Simulation summary

r²SCAN predicts that the (101) surface of Y6Ru2In (space group Immm) (ending in half a plane of In over Ru) has a surface energy of 1.12 J/m2.